Computed values

r2SCAN meta-GGA gives NbNi$_{7}$As$_{2}$ (I4/mmm, #139) a unit cell volume of 256.4 Å³ and a number of formula units Z of 2. DFT (PBEsol) gives TaCo3Al2 (P4/mmm) a volume of the unit cell (6 atoms) of 72.27 Å³. r2SCAN meta-GGA gives ScHfRe$_{3}$Al (P$\bar{3}$m1, #164) a unit cell volume (12 atoms) of 203.5 Å³. HSE06 hybrid DFT gives LaAuS$_{2}$ (Pc, #7) (remark: doubtful) a volume of the conventional unit cell of 228.8 Å³ and a number of atoms in the cell of 8. MACE-MPA-0 (machine-learned potential) gives V$_{3}$FeN (Cmcm, #63) a unit-cell volume of 218.5 Å³ and a number of formula units Z of 4. r2SCAN meta-GGA predicts that BaAgCrTeO$_{6}$ (F$\bar{4}$3m, #216) has a cell volume of 491.2 Å³ and a number of atoms in the cell of 40. r2SCAN meta-GGA gives Cs$_{2}$ZrCl$_{6}$ (P$\bar{3}$m1, #164) a cell volume V (Z = 1) of 282.7 Å³. r2SCAN meta-GGA predicts that SrLa$_{2}$Ag$_{2}$ (Cmcm, #63) has a conventional cell volume of 612.8 Å³, a number of formula units Z of 4 and a volume per atom of 30.64 Å³. r2SCAN meta-GGA gives Pd6SiP (Amm2) a unit cell volume of 230.9 Å³ and a number of atoms in the cell of 16. MACE-MPA-0 (machine-learned potential) predicts that KFeF$_{3}$ (P4/mmm, #123) has a volume of the conventional unit cell (5 atoms) of 74.82 Å³. r²SCAN+SOC gives Lu$_{2}$O$_{3}$ (R$\bar{3}$c, #167) a volume of the conventional unit cell (hexagonal axes, 30 atoms) of 407.1 Å³. r²SCAN+rVV10 gives In4Al (I4/m) a cell volume of 240.5 Å³, a number of formula units Z of 2 and a volume per atom of 24.05 Å³.